{"compound": "Sr2MgAs2", "space_group": "Cmc21", "system": "Fe on Mg's site, in the growth that favours it most", "method": "r²SCAN+rVV10 with HSE06 band edges", "formation energy in the +2 charge state with the Fermi level at the valence band maximum [eV]": 0.51, "formation energy in the +1 charge state with the Fermi level at the valence band maximum [eV]": 0.14, "formation energy in the 0 charge state with the Fermi level at the valence band maximum [eV]": 0.74, "formation energy in the -1 charge state with the Fermi level at the valence band maximum [eV]": 2.18}
{"compound": "boron arsenide (110)/Ba2ZrS4(001) stack", "method": "r²SCAN+rVV10 with HSE06 band edges", "hole barrier from BAs into Ba2ZrS4 [eV]": 1.76, "electron barrier from Ba2ZrS4 into BAs [eV]": 2.15}
{"compound": "Cu2ZnSiSe2S2", "space_group": "Fmm2", "system": "(010) surface, ending in half a plane of Cu over Se, from the bulk band edges", "method": "HSE06", "surface electron affinity [eV]": 4.0}
{"compound": "Au2PdZn2", "space_group": "R-3m", "method": "r²SCAN", "lightness in the CIE L*a*b* color space": 87, "CIELAB a*": -3, "color parameter b*": 21, "metric chroma C*ab": 21}